{"compound": "LiMgNiPb", "space_group": "F-43m", "method": "AM05", "volume of the conventional unit cell (Z = 4) [Å³]": 258.5, "volume per atom [Å³]": 16.16}
{"compound": "CuPdAu7", "space_group": "P312", "method": "DFT-PBEsol", "unit-cell volume (9 atoms) [Å³]": 145.7}
{"compound": "Bi2Ga2AlSb5", "space_group": "R3m", "method": "hybrid DFT (HSE06)", "unit-cell volume (hexagonal axes, Z = 3) [Å³]": 1033}
{"compound": "BaPb3Mg2F12", "space_group": "Amm2", "method": "hybrid DFT (HSE06)", "unit cell volume [Å³]": 509.7, "number of formula units Z": 2, "volume per atom [Å³]": 14.16}
{"compound": "La2AgCu", "space_group": "P4/mmm", "method": "DFT-PBEsol", "cell volume V [Å³]": 98.13, "number of formula units Z": 1}
{"compound": "CsGeSbBr6", "space_group": "P312", "method": "DFT-PBEsol", "cell volume (Z = 1) [Å³]": 359.8, "volume per atom [Å³]": 39.98}
{"compound": "LiAu3", "space_group": "I4/mmm", "method": "PET-MAD-S 1.6 (machine-learned potential)", "unit cell volume [Å³]": 132.8, "number of formula units Z": 2}
{"compound": "Pu2O3", "space_group": "P-3m1", "method": "hybrid DFT (HSE06)", "remark": "doubtful: it relaxed to a cell whose proportions differ from the given one's by over 8%", "volume of the unit cell (Z = 1) [Å³]": 71.81}
{"compound": "Sc3Se2S2", "space_group": "C2/m", "method": "DFT-PBEsol", "volume of the conventional unit cell (14 atoms) [Å³]": 284.9}
{"compound": "BeZr2Co5C2", "space_group": "P4/mbm", "method": "DFT-PBE", "cell volume (20 atoms) [Å³]": 217.0, "volume per atom [Å³]": 10.85}
{"compound": "Mg2V4CN", "space_group": "P-3m1", "method": "MACE-MPA-0 (machine-learned potential)", "unit cell volume (8 atoms) [Å³]": 103.7, "volume per atom [Å³]": 12.96}
{"compound": "Y6AuTe5", "space_group": "C2/m", "method": "r²SCAN+rVV10", "unit-cell volume (24 atoms) [Å³]": 692.6}